Calculated properties

With r2SCAN+U shifted to the HSE06 gap, we obtain for Rb2AgFeF6 in Fm-3m an onset of direct absorption at 10 per μm of 4.65 eV, a direct absorption at 589 nm of 0.00 per μm and an efficiency of an ideal solar cell 0.5 μm thick by direct absorption of 0.1 %.
With r2SCAN + SOC, we obtain for CaBiO(CO3)F in Pcca a r2SCAN gap with the coupling of 2.57 eV.